Calculated properties

1. MnGe(BO$_3$)$_2$ (R$\bar{3}$, rhombohedral), for T = 300 K: r2SCAN+U frequency below which heat is carried in 100 nm grains (50%) 121 cm-1, frequency below which heat is carried in 100 nm grains (90%) 283 cm-1
2. CaZnSSe (R3m, rhombohedral): LDA calculated band gap 1.5 eV
3. Sm3Cu4Ge4 (Immm): r²SCAN volume 18 Å³ per atom
4. ordered Cs$_{0.4}$Na$_{0.6}$Br (C2/m, monoclinic): r2SCAN+rVV10 shifted to the HSE06 gap refractive index at long wavelengths 1.66, electronic permittivity 2.76, refractive index at 589 nm 1.69, birefringence at long wavelengths 0.005, birefringence at 589 nm 0.006, Abbe number 37
5. Ba$_2$SnTiO$_6$ (Fm$\bar{3}$m, cubic): LDA (remark: doubtful) hole mass (harmonic mean over directions) 1.037 m_e
6. K$_3$PrNd$_2$S$_6$ (C2/m, monoclinic): r2SCAN+rVV10 (remark: 4f levels left out) energy above hull 0.0 meV/atom, density 3.71 g/cm³
7. K$_4$Bi$_2$O$_5$ (P$\bar{1}$, triclinic): r²SCAN hole mass (at 4° from a) 3.3 m_e, hole mass (at 19° from [110]) 36 m_e, hole mass (at 11° from the normal to the ab plane) 49 m_e
8. chalcopyrite LISe: r2SCAN and r2SCAN+rVV10 refractive indices for light polarised (across c) 2.293, refractive indices for light polarised (along c) 2.362 [experimental value: LiInSe2 (Pna21): refractive index = 2.4422 (single crystal, at 650 nm, greatest principal value, as-grown crystal, n_Z), refractive index = 2.4118 (single crystal, at 600 nm, least principal value, as-grown crystal, n_X)]